Computed values

Formula & Theory & Remark & Result \\
\hline
a-Al₂O₃-BaO-SiO₂ (29.1 mol% SiO₂ and 26.6 mol% Al₂O₃, balance BaO) & r2SCAN with HSE06's shift & a learned potential made the glass & calculated Tauc gap 5.700 eV; refractive index at 633 nm 1.680 \\
a-Al₂O₃-TiO₂-La₂O₃ (42.6 mol% Al₂O₃ and 12.4 mol% La₂O₃, balance TiO₂) & r2SCAN with HSE06's shift & a learned potential made the glass & calculated Tauc gap 4.41 eV; refractive index at 633 nm 1.939 \\
a-Ge₂₈In₈Se₅Te₅₉ & r2SCAN with HSE06's shift & a learned potential made the glass; this method failed a lab check: Tauc gap, between like materials & calculated Tauc gap 0.562 eV \\
a-Ge₄₇Se₁₇Te₃₆ & r2SCAN with HSE06's shift & a learned potential made the glass; this method failed a lab check: Tauc gap, between like materials & calculated Tauc gap 0.467 eV \\
a-Ta₂O₅-ZrO₂-HfO₂ (34.8 mol% HfO₂ and 24.2 mol% Ta₂O₅, balance ZrO₂) & r2SCAN with HSE06's shift & a learned potential made the glass & calculated Tauc gap 4.889 eV; refractive index at 633 nm 2.143 \\
a-Ta₀.₇₉La₀.₂₁O₂.₂₉ & r2SCAN with HSE06's shift & a learned potential made the glass & calculated Tauc gap 4.868 eV; refractive index at 633 nm 2.082 \\
a-B₂O₃-Al₂O₃-SiO₂ (26.1 mol% SiO₂ and 15.7 mol% Al₂O₃, balance B₂O₃) & r2SCAN with HSE06's shift & a learned potential made the glass & calculated Tauc gap 7.495 eV; refractive index at 633 nm 1.504 \\
amorphous Ge48Se52 & r2SCAN with HSE06's shift & a learned potential made the glass; this method failed a lab check: Tauc gap, between like materials & calculated Tauc gap 0.978 eV \\
a-SiO₂-B₂O₃-BaO (25.4 mol% BaO and 15.6 mol% B₂O₃, balance SiO₂) & r2SCAN with HSE06's shift & a learned potential made the glass & calculated Tauc gap 6.721 eV; refractive index at 633 nm 1.566 \\
amorphous Zr53La24Hf23 oxide & r2SCAN with HSE06's shift & a learned potential made the glass & calculated Tauc gap 5.224 eV; refractive index at 633 nm 2.128 \\
a-Al₂O₃-Y₂O₃-HfO₂ (30.5 mol% HfO₂ and 26.3 mol% Y₂O₃, balance Al₂O₃) & r2SCAN with HSE06's shift & a learned potential made the glass & calculated Tauc gap 5.78 eV; refractive index at 633 nm 1.865 \\
amorphous Al50Hf50 oxynitride with 14% N & r2SCAN with HSE06's shift & a learned potential made the glass & calculated Tauc gap 4.576 eV; refractive index at 633 nm 2.008 \\
a-Nb₀.₇₉Ti₀.₂₁O₂.₃₉₅ & r2SCAN with HSE06's shift & a learned potential made the glass & calculated Tauc gap 4.141 eV; refractive index at 633 nm 2.192 \\
a-Si₀.₉₂Na₀.₀₈O₁.₈₈ & r2SCAN with HSE06's shift & a learned potential made the glass & calculated Tauc gap 7.439 eV; refractive index at 633 nm 1.465 \\
a-B₂O₃-Al₂O₃-TiO₂-SiO₂ (19.7 mol% TiO₂, 16.4 mol% Al₂O₃ and 16.4 mol% SiO₂, balance B₂O₃) & r2SCAN with HSE06's shift & a learned potential made the glass & calculated Tauc gap 4.470 eV; refractive index at 633 nm 1.597 \\
amorphous Si58P24Al18 oxide & r2SCAN with HSE06's shift & a learned potential made the glass & calculated Tauc gap 7.460 eV; refractive index at 633 nm 1.486 \\
a-As₄₀Ge₂₅Se₃₅ & r2SCAN with HSE06's shift & a learned potential made the glass; this method failed a lab check: Tauc gap, between like materials & calculated Tauc gap 1.049 eV \\
amorphous Si77Ti12P11 oxide & r2SCAN with HSE06's shift & a learned potential made the glass & calculated Tauc gap 5.176 eV; refractive index at 633 nm 1.536 \\
amorphous La60Hf40 oxynitride with 7% N & r2SCAN with HSE06's shift & a learned potential made the glass & calculated Tauc gap 4.336 eV; refractive index at 633 nm 2.115 \\
a-As₁₇Si₂₃Te₆₀ & r2SCAN with HSE06's shift & a learned potential made the glass; this method failed a lab check: Tauc gap, between like materials & calculated Tauc gap 0.998 eV \\